| formula | space group | method | remark | result |
|---|---|---|---|---|
| MgGe2 | R-3m | DFT (PBEsol) | - | volume of the unit cell (hexagonal axes, Z = 3) 185.4 Å³; volume per atom 20.60 Å³ |
| Co4NiPt | C2 | DFT (r2SCAN) | - | volume of the unit cell (Z = 4) 277.4 Å³ |
| CaMoO3 | P-1 | r²SCAN+U | - | volume of the unit cell 130.5 Å³; number of formula units Z 2 |
| GaAl7N8 | Cmmm | DFT (PBEsol) | - | volume of the unit cell 269.5 Å³; number of formula units Z 2 |
| TiRu2In | Fm-3m | DFT (r2SCAN) | - | volume of the unit cell 246.4 Å³; number of atoms in the cell 16 |
| Ti2AuH2 | I4/mmm | hybrid DFT (HSE06) | - | volume of the unit cell 108.1 Å³; number of atoms in the cell 10 |
| Ti8Co3Cu | C222 | DFT (r2SCAN) | - | volume of the unit cell 356.6 Å³; number of atoms in the cell 24; volume per atom 14.86 Å³ |
| Ag2HgGeSeS3 | Pmn21 | r²SCAN+rVV10 | - | volume of the unit cell 373.9 Å³; number of formula units Z 2 |
| CdCrTe2 | Cm | PET-OMat-S (machine-learned potential) | not the ground state; doubtful | volume of the unit cell 265.3 Å³; number of formula units Z 2 |
| CrPt3Cu2 | Cmmm | DFT (r2SCAN) | - | volume of the unit cell 329.8 Å³; number of atoms in the cell 24; volume per atom 13.74 Å³ |
| Cd2Hg2SeS3 | C2 | DFT (PBEsol) | - | volume of the unit cell 413.4 Å³; number of formula units Z 2 |
| In2AlO4 | P2/m | DFT (r2SCAN) | - | volume of the unit cell (70 atoms) 859.6 Å³ |
| Rb3AuF8 | P63mc | DFT (r2SCAN) | - | volume of the unit cell 435.6 Å³; number of formula units Z 2 |
| Hf2GaC | P63/mmc | optB88-vdW | - | volume of the unit cell (8 atoms) 131.2 Å³ |
| MgHgTe2 | R3m | HSE06+D3 | - | volume of the unit cell (hexagonal axes, 12 atoms) 392.3 Å³; volume per atom 32.69 Å³ |
| EuGa4 | I4/mmm | DFT (r2SCAN) | - | volume of the unit cell (10 atoms) 201.7 Å³ |
| LiSc2Ge | Fm-3m | BEEF-vdW | - | volume of the unit cell 294.2 Å³; number of formula units Z 4; volume per atom 18.39 Å³ |
| Ce3Al | P63/mmc | r²SCAN+D3 | - | volume of the unit cell 204.5 Å³; number of atoms in the cell 8 |
| InGa2Al3As6 | Pmm2 | DFT-LDA | - | volume of the unit cell (Z = 1) 277.2 Å³ |
| hexagonal La2O3 | - | hybrid DFT (HSE06) | - | volume of the unit cell (5 atoms) 81.65 Å³; volume per atom 16.33 Å³ |
| Lu5Ge3 | P63/mcm | B3LYP | - | volume of the unit cell 380.6 Å³; number of formula units Z 2 |
| Pb2SnTiO6 | P4mm | SevenNet-l3i5 (machine-learned potential) | - | volume of the unit cell 147.4 Å³; number of atoms in the cell 10; volume per atom 14.74 Å³ |
| Ba2PtZn | R3m | DFT (r2SCAN) | - | volume of the unit cell (hexagonal axes, Z = 3) 453.7 Å³ |
| CaNi4Sb2 | R-3m | hybrid DFT (HSE06) | - | volume of the unit cell (hexagonal axes) 357.2 Å³; number of atoms in the cell 21; volume per atom 17.01 Å³ |